[PET-OMAD-S+D3(BJ) (machine-learned potential)] MoSeS (C2/m): cell volume V (Z = 8) = 421.3 Å³
[GGA-PBE] Ir₂GeSi (P2₁): unit cell volume = 114.0 Å³, number of formula units Z = 2, volume per atom = 14.25 Å³
[DFT-LDA] half-Heusler InLiGe: conventional cell volume = 239.2 Å³, number of atoms in the cell = 12
[r2SCAN meta-GGA] r-boron monosulfide: conventional cell volume (hexagonal axes, 12 atoms) = 173.8 Å³
[r2SCAN meta-GGA] Co₂TiThGe₄ (Immm): unit cell volume = 525.8 Å³, number of formula units Z = 4
[rVV10] BiSbTe5 (Cm): unit cell volume (14 atoms) = 522.0 Å³, volume per atom = 37.29 Å³
[HSE06 hybrid DFT] Mg₂CdSeTe₂ (I4̄m2): cell volume (Z = 2) = 379.4 Å³
[r2SCAN meta-GGA] Ga₆Cu₆Hf (Immm): volume of the unit cell = 359.3 Å³, number of atoms in the cell = 26
[r2SCAN+rVV10] Au₃RbS₂ (Cmcm): unit cell volume (Z = 4) = 692.6 Å³
[r2SCAN meta-GGA] ZnY₂Si₂ (Immm): cell volume V = 202.5 Å³, number of atoms in the cell = 10
[BLYP] LaCoH6 (R-3m): volume of the unit cell (hexagonal axes, 24 atoms) = 215.5 Å³
[r2SCAN+rVV10] Mg8CuAg7Sb8 (F-43m): volume of the unit cell (Z = 4) = 2143 Å³, volume per atom = 22.32 Å³
[MACE-MPA-0 (machine-learned potential)] Ti₂Pb₂O₅ (Pmmm): unit-cell volume (Z = 1) = 125.8 Å³
[PET-MAD-S 1.6 (machine-learned potential)] Sb₂CS (R3m): unit-cell volume (hexagonal axes, Z = 3) = 246.1 Å³
[GGA-PBEsol] CaK₂Br₄ (I4/mmm): cell volume V (14 atoms) = 511.3 Å³
[r2SCAN meta-GGA] Co₃Ti₂Ge (P6₃/mmc): cell volume V (12 atoms) = 150.0 Å³
[GGA-PBEsol] CrTa₂C₃ (P3̄m1): cell volume V = 61.05 Å³, number of atoms in the cell = 6
[SevenNet-l3i5 (machine-learned potential)] Co4Ru3Ni (P-4m2): conventional cell volume = 94.89 Å³, number of atoms in the cell = 8
[r2SCAN meta-GGA] AlTi₂B₂ (Cmmm): volume of the conventional unit cell = 113.2 Å³, number of formula units Z = 2
[DFT-LDA] Mg4SiGeO8 (F-43m): unit cell volume (56 atoms) = 533.1 Å³
[r2SCAN meta-GGA] Os₂CoV₃Ta₂ (Pm): cell volume V (Z = 1) = 115.1 Å³
[revPBE] SnGeS₂ (Cm): unit cell volume = 195.6 Å³, number of formula units Z = 2
[optB88-vdW] Ni₂HfSi₂ (I4/mmm): cell volume (10 atoms) = 136.6 Å³
[PBEsol+SOC] K₂H₂S (C2/c): volume of the unit cell (Z = 4) = 397.6 Å³
[r2SCAN meta-GGA] Ni₇Sc₃B₂ (P6₃/mmc): cell volume (24 atoms) = 285.8 Å³, volume per atom = 11.91 Å³
[r2SCAN+rVV10] Be₂MgSe₃ (Cmc2₁): unit-cell volume (24 atoms) = 474.2 Å³
[HSEsol] InMg₂AgTe₄ (I4̄): unit cell volume = 529.4 Å³, number of atoms in the cell = 16
[r2SCAN meta-GGA] hcp magnesium (P6₃/mmc): unit cell volume (2 atoms) = 45.16 Å³
[MACE-MPA-0 (machine-learned potential)] GaBP₂ (R3m): conventional cell volume (hexagonal axes, Z = 3) = 190.1 Å³, volume per atom = 15.84 Å³
[GGA-PBE] hP12-tungsten diboride (P6₃/mmc): volume of the unit cell = 111.0 Å³, number of atoms in the cell = 12
[r2SCAN+U+rVV10] Cr₂CsCl₆ (P3̄1m): unit cell volume = 266.9 Å³, number of formula units Z = 1
[r2SCAN meta-GGA] Ca7Ge6 (Pnma): cell volume V = 1332 Å³, number of formula units Z = 4, volume per atom = 25.61 Å³